Task: estimate the vdW-DF-C09 result for Rb2AgBr7 [No. 139].
Answer: direction-averaged hole mass m_h (harmonic mean) 0.862 m₀

Q: What does DFT-LDA give for MoSe2 [P-6m2] (at 1.5 GPa)?
A: The direction-averaged hole mass m_h (harmonic mean) is 1.282 m₀ and the median energy of optical transitions is 3.743 eV.
Experiment gives MoSe2 (phase not stated) a hole mass of 0.67 m_e (monolayer, spin-resolved, lighter of two spin-split valence bands).

Task: estimate the HLE16 result for C16H11N3 [No. 2] (at 2 GPa).
Answer: direction-averaged hole mass m_h (harmonic mean) 2.786 m₀

Task: estimate the DFT (PBEsol) result for BaHfN2O8 [No. 12] (remark: doubtful).
Answer: direction-averaged hole mass m_h (harmonic mean) 3.226 m₀

Task: estimate the DFT-LDA result for ordered CdS0.75Te0.125Se0.125 [No. 6].
Answer: direction-averaged hole mass m_h (harmonic mean) 0.250 m₀

Task: estimate the r2SCAN+D3(BJ) result for ScClI2 [No. 12].
Answer: direction-averaged hole mass m_h (harmonic mean) 0.835 m₀

Q: What does r2SCAN+D3(BJ) give for C5H3I2N [Fmm2] (+0.75% uniaxial strain along [100])?
A: The direction-averaged hole mass m_h (harmonic mean) is 1.028 m₀, the strain energy is 0.041 meV/atom and the uniaxial normal stress (compression negative) is 0.107 GPa.

Q: What does SG4 give for CsInBr3 [No. 44] (remark: doubtful)?
A: The direction-averaged hole mass m_h (harmonic mean) is 1.731 m₀.

Task: estimate the SCC-DFTB (tight binding) result for carbon (C) [No. 12].
Answer: direction-averaged hole mass m_h (harmonic mean) 0.709 m₀
Experiment gives C (diamond, Fd-3m) a hole mass of 1.1 m_e (single crystal, effective mass from Hall data, natural p-type, Hall measurements).

Q: What does rev-vdW-DF2 give for selenium (Se) [No. 20]?
A: The direction-averaged hole mass m_h (harmonic mean) is 0.770 m₀.
In the lab, Se (trigonal, P3121) shows a hole mass of 1.4 m_e (density-of-states).

Task: estimate the DFT (PBEsol) result for ordered Cd0.5Mg0.5S [No. 122] (remark: doubtful: two programs disagree under PBEsol).
Answer: direction-averaged hole mass m_h (harmonic mean) 0.501 m₀

Task: estimate the DFT (PBEsol) result for In2Al4PSb5 [No. 8].
Answer: direction-averaged hole mass m_h (harmonic mean) 0.123 m₀

Q: What does DFT-LDA give for Ag2BiGaTe4 [No. 82]?
A: The direction-averaged hole mass m_h (harmonic mean) is 0.442 m₀, the second-order elastic constant C11 is 59.50 GPa, the second-order elastic constant C12 is 48.26 GPa, the second-order elastic constant C13 is 48.02 GPa and the second-order elastic constant C33 is 63.04 GPa.

Q: What does WC give for Mg2PH [No. 166] (remark: doubtful)?
A: The direction-averaged hole mass m_h (harmonic mean) is 0.468 m₀.

Q: What does r2SCAN+D3(BJ) give for CH4N2Se [No. 26] (+5.4% shear strain between [100] and [001]) (remark: doubtful)?
A: The direction-averaged hole mass m_h (harmonic mean) is 1.144 m₀.

Q: What does WC give for Cs2TiWN4 [No. 82]?
A: The direction-averaged hole mass m_h (harmonic mean) is 0.532 m₀.

Q: What does HSE06 hybrid DFT give for AgAlSe2O8 [No. 12] (at 6 GPa) (remark: doubtful)?
A: The direction-averaged hole mass m_h (harmonic mean) is 1.995 m₀.

Q: What does LDA+U give for ZnAl2Se2S2 [No. 3] (remark: doubtful)?
A: The direction-averaged hole mass m_h (harmonic mean) is 0.473 m₀.

Q: What does r2SCAN+rVV10 give for HfSn4Se10 [No. 164] (-0.5% biaxial strain in the (0001) plane)?
A: The direction-averaged hole mass m_h (harmonic mean) is 0.310 m₀.

Q: What does r2SCAN meta-GGA give for Na2AgTlF6 [No. 146] (remark: doubtful)?
A: The direction-averaged hole mass m_h (harmonic mean) is 7.839 m₀.

Q: What does MS-PBEl give for Al2B4AsP5 [Cm]?
A: The direction-averaged hole mass m_h (harmonic mean) is 0.377 m₀.

Task: estimate the DFT-LDA result for TlCuTe [P4/nmm] (remark: doubtful: it relaxed to a cell whose proportions differ from the given one's by over 8%).
Answer: direction-averaged hole mass m_h (harmonic mean) 0.449 m₀

Task: estimate the vdW-DF result for NaMg2AlSe4 [No. 121] (remark: doubtful).
Answer: direction-averaged hole mass m_h (harmonic mean) 1.944 m₀

Task: estimate the r2SCAN meta-GGA result for MgZnO2 [Cm] (-0.8% biaxial strain in the (001) plane) (remark: doubtful).
Answer: direction-averaged hole mass m_h (harmonic mean) 1.047 m₀